PBEsol predicts that HfMg₂O₄ (space group Pbam) has a conventional cell volume of 158.1 Å³ and a number of formula units Z of 2.
MACE-MPA-0 (machine-learned potential) predicts that CuAu-ordered InGaSb2 (space group P-4m2) has a conventional cell volume of 131.4 Å³ and a number of formula units Z of 1.
r2SCAN gives Pb₂Mg₂LaNa (space group P4/nmm) a unit cell volume (Z = 2) of 350.5 Å³.
PBEsol predicts that fcc Ir (space group Fm-3m) has a conventional cell volume (4 atoms) of 56.22 Å³ and a volume per atom of 14.06 Å³.
OFR2 predicts that Hf2N (space group P-3m1) has a volume of the unit cell of 45.63 Å³ and a number of formula units Z of 1.
PBE predicts that Si₈C₅N₄ (space group P31m) has a volume of the unit cell of 180.9 Å³ and a number of atoms in the cell of 17.
HSE06 predicts that InB₄N₅ (space group I4̄) has a conventional cell volume (Z = 2) of 145.2 Å³.
r2SCAN predicts that TlPbRbBr₆ (space group P312) has a volume of the unit cell of 364.2 Å³, a number of atoms in the cell of 9 and a volume per atom of 40.47 Å³.